Calculated properties

DyH$_6$P$_3$O$_6$ (space group C2/m, #12) / r²SCAN+rVV10 (remark: has imaginary modes) / most imaginary phonon frequency -86 cm-1 / highest phonon frequency 2478 cm-1
In4As3P (space group Pmm2), interstitial As, in the growth that favours it most / r²SCAN+rVV10 with HSE06 band edges (remark: further charges may be stable) / formation energy with Fermi level in mid gap 2.75 eV
Tl$_2$SbBi (space group P$\bar{4}$m2, #115) / PET-OMAD-S (machine-learned potential) / volume 38.2 Å³/atom
PtSeTe (space group C2/m, #12), (010) slab, 4.0 Å thick layer / mBEEF / work function 4.48 eV